Simulation summary

Formula  Case  Theory  Maximum distance from Sn to its first-shell neighbors [Å]  Strain perpendicular to the (001) plane [%]
herzenbergite (tin(II) sulfide)  (001) biaxial strain, ε = +0.8%  r2SCAN meta-GGA  2.654  -1.187